According to r2SCAN, BaCaTa2O7 (space group Immm) has a field gradient Vzz (Ba) of -14.0 ×10²¹ V/m², a field gradient's asymmetry (Ba) of 0.40, a quadrupole coupling size (Ba) of 80.1 MHz, a highest NQR line (Ba) of 41.1 MHz, a field gradient Vzz (Ta) of -18.7 ×10²¹ V/m² and a field gradient's asymmetry (Ta) of 0.36.
According to HSE06, BaMgAg (space group P4/nmm) has an elastic constant C33 of 23.35 GPa, an elastic constant C44 of 10.60 GPa, a Poisson's ratio (Hill average) of 0.311, a longitudinal speed of sound in a polycrystal of 2.700 km/s, a transverse speed of sound in a polycrystal of 1.414 km/s and an elastic Debye temperature of 147.0 K.
At the LDA level, Sr2CoWO6 (space group I4/m) shows a net magnetic moment of 0.30 μB/atom.
According to r2SCAN, the O(1s) photoemission peak of Gd$_{4}$Zr$_{3}$O$_{12}$ (space group P$\bar{1}$) (reference: IrO2, in space group 136) has a binding energy from the valence band top of 527.58 eV, a binding energy shift of -2.42 eV, an initial state part of the shift of -3.87 eV and a screening part of the shift of 1.45 eV.
At the r2SCAN+rVV10 level, TlSi$_{3}$As$_{3}$ (space group Pbam) shows a field gradient Vzz (Tl) of 11.8 ×10²¹ V/m² and a field gradient's asymmetry (Tl) of 0.37.
At the LDA level, MoPt2-type CrNi$_{2}$ shows a volume of 10.2 Å³/atom.
At the r2SCAN level, Cs$_{3}$KPb$_{4}$ (space group Cmcm) shows an electrons per atom (filled shells, Pb 6p) of 2.9 and a band centre from the valence band top (filled shells, Pb 6p) of -1.27 eV.
According to PBE0, Ba$_{2}$CrSbO$_{6}$ (space group Fm$\bar{3}$m) (under biaxial strain of +0.75% in the (111) plane) has a lowest optical phonon at the zone centre (negative if imaginary) of 127.5 cm⁻¹.
At the r2SCAN level, Cs$_{2}$LiAsO$_{4}$ (space group Cmc2$_{1}$) shows a mean electron effective mass of 0.45 m_e.
According to r2SCAN, Cu$_{2}$Au$_{3}$Zn$_{3}$ (space group P$\bar{6}$2m) has an elastic constant (C11) of 174 GPa, an elastic constant (C12) of 85.6 GPa, an elastic constant (C13) of 117 GPa, an elastic constant (C33) of 183 GPa and an elastic constant (C44) of 48.5 GPa.
At the r2SCAN+rVV10 level, RbLa$_{2}$CuS$_{4}$ (space group Cmcm) shows a field gradient Vzz (Rb) of -1.78 ×10²¹ V/m², a field gradient's asymmetry (Rb) of 0.19, a quadrupole coupling size (Rb) of 5.75 MHz, a highest NQR line (Rb) of 2.89 MHz, a field gradient Vzz (La) of 1.70 ×10²¹ V/m² and a field gradient's asymmetry (La) of 0.13.
According to r2SCAN, Ca$_{4}$Al$_{3}$Ge (space group Pmm2) has a nearest neighbours (Al–Al) of 2.61 Å, a nearest neighbours (Al–Ge) of 2.62 Å, a nearest neighbours (Ca–Ge) of 3.19 Å and a nearest neighbours (Ca–Al) of 3.21 Å.
At the r2SCAN level, La$_{3}$RhPd$_{2}$ (space group Cmmm) shows a plasma frequency of 4.35 eV, a rms Fermi velocity of 5.39 ×10⁵ m/s, a resistivity times mean free path of 14.8 ×10⁻¹⁶ Ω m², a lowest plasma frequency of 4.14 eV, a highest plasma frequency of 4.56 eV and a resistivity times mean free path along best axis of 14.1 ×10⁻¹⁶ Ω m².
According to a dielectric-dependent hybrid + spin-orbit coupling, the CaSn0.75Hf0.25O3/CaHf0.5Zr0.5O3 interface, pseudomorphic on CaSn0.75Hf0.25O3(001) has a hole barrier from the first layer into the second of -0.279 eV, a calculated first layer's gap of 5.684 eV and a calculated second layer's gap of 6.424 eV.
At the HSE06 level, KTlPdBr$_{6}$ (space group C2) shows a calculated band gap of 2.06 eV.
According to r2SCAN, the (105) surface plane of ZrGeSi (space group I4$_{1}$/amd) has a work function of 4.41 eV.